First-principles data

2H-lead iodide (biaxial ε∥ = -2.4%, (0001) plane) was studied in PBE+D3(BJ), where its static dielectric constant equals 15.2. As measured, unstrained PbI2 (P-3m1) has a static permittivity of 21 (298 K).

LiCd2BrCl4 [P3m1] was studied in r2SCAN+D4, where its static dielectric constant equals 7.0.

Cd(HCO2)(OH) [Pmn21] was studied in DFT-r2SCAN, where its static dielectric constant equals 6.8.

LuAlF6 [P312, #149] was studied in DFT-r2SCAN, where its static dielectric constant equals 6.4.

YGaN2 [P3m1, #156] was studied in DFT-PBEsol (remark: doubtful), where its static dielectric constant equals 14.4.

Within DFT-PBE, scandium aluminate perovskite [Pnma, #62] (biaxial ε∥ = +2.4%, (001) plane) is found to have a static dielectric constant of 21.4.

Within DFT-PBEsol, Al3PN2 [Cmc21] is found to have a static dielectric constant of 12.4.

MgPtO3 [R3c, #161] was studied in DFT-r2SCAN, where its static dielectric constant equals 11.4.

Within r2SCAN+rVV10, cubic Na3SbSe4 [I-43m] is found to have a static dielectric constant of 13.0.

Within DFT-PBE, rock-salt YbS [Fm-3m] is found to have a static dielectric constant of 12.0. In experiments on it, the static permittivity is 9.6 (77 K).

half-Heusler ZrRuTe was studied in DFT-r2SCAN, where its static dielectric constant equals 25.9.

Within r2SCAN+rVV10, ilmenite sodium antimonate is found to have a static dielectric constant of 7.2.

Within DFT-PBEsol, MgZnO2 [P3m1, #156] ((11-20) plane strained biaxially by +3%, remaining dimensions unchanged) is found to have a static dielectric constant of 8.5.

Sc2InN3 [P-3m1, #164] (+2% uniaxial deformation along [0001]) was studied in DFT-r2SCAN, where its static dielectric constant equals 44.8.

NaHF2 (sodium bifluoride) [I4/mcm, #140] was studied in DFT-r2SCAN, where its static dielectric constant equals 7.3.

SnSe2 [I-42d] (on the lattice of SnS2) was studied in DFT-PBEsol (remark: doubtful), where its static dielectric constant equals 16.4. Experiment gives unstrained SnSe2 (P-3m1) a static permittivity of 10 (along c, infrared reflectivity).

Within PBE+D3(BJ), ZnPb3O4 [P4mm, #99] ([100] axis strained by +1%, remaining dimensions unchanged) is found to have a static dielectric constant of 16.3.

wurtzite CdS [P63mc] was studied in r2SCAN+D4, where its static dielectric constant equals 8.8. Experimentally, CdS (P63mc) has a static permittivity of 10.

InAl3As4 [P-43m] (+0.75% uniaxial strain along [001]) was studied in DFT-PBE (remark: doubtful), where its static dielectric constant equals 13.2.

Within r2SCAN+rVV10, HP-Bi2O3 [P31c] is found to have a static dielectric constant of 44.1. In the lab, Bi2O3 (P21/c) shows a static permittivity of 18.2 (298 K, at 2 MHz).

Within DFT-PBE, TiSiC2 [P3m1, #156] is found to have a static dielectric constant of 19.5.

TlCa2SbTe4 [Cmmm, #65] was studied in r2SCAN+rVV10, where its static dielectric constant equals 89.6.

Within DFT-PBEsol, GeSiO4 [Cmmm, #65] (+2.4% uniaxial deformation along [100]) is found to have a static dielectric constant of 13.5.

Al3P2As [P3m1, #156] was studied in DFT (LDA), where its static dielectric constant equals 10.8.